| Crystal | Symmetry | Case | Method | Result |
|---|---|---|---|---|
| Nb₄BaO₆ | P4/mmm | at 600 K | DFT (r2SCAN) | median free path (heat carriers) 8.8 nm; median speed (heat carriers) 2.9 km/s; median lifetime (heat carriers) 3.5 ps |
| AgCu₃ | I4/mmm | on the lattice of Cu3In | r2SCAN+SOC | density of states within about 0.2 eV of the Fermi level 0.311 states/eV per atom |
| CoBa₂F₆ | Cmce | at 300 K | r2SCAN+U | frequency below which heat is carried in 100 nm grains (50%) 52 cm-1; frequency below which heat is carried in 100 nm grains (90%) 131 cm-1 |
| (111)-oriented SnAlRu₂ surface | Fm3̄m | terminated by half a layer of Sn over Ru | DFT (r2SCAN) | tensile surface stress averaged over directions 3.4 N/m |
| delafossite CuInO2 | R-3m | - | revPBE+D3 | formation energy -1.00 eV per atom |
| AlRuCrHf | F4̄3m | - | DFT (r2SCAN) | largest spin moment on one atom 3.203 μB |
| PuU₂Sr₃N₆ | C2/m | - | DFT (r2SCAN) | calculated band gap 0.00 eV |
| (103̄)-oriented Pd₅Se₄ surface | P2₁/c | - | r2SCAN+rVV10 | surface energy 0.81 J/m² |
| Rh7In | Fm-3m | Cd substituting for In, 1 in 4 | r2SCAN+SOC | density of states within about 0.4 eV of the Fermi level 1.044 states/eV per atom |
| TlV₃O₁₂Se₂ | P6₃ | - | r2SCAN+rVV10 | isochoric specific heat at 298 K 0.464 J/(g K) |
| ZnRu₂Sc₃ | P3̄m1 | - | DFT (r2SCAN) | states at the Fermi level per eV per atom of its element (Sc 3d) 0.39; states at the Fermi level per eV per atom of its element (Ru 4d) 0.25; states at the Fermi level per eV per atom of its element (Zn 3d) 0.013 |
| C₁₀H₁₄N₂NiO₆ | P2₁ | - | r2SCAN+rVV10 | bulk modulus 22 GPa |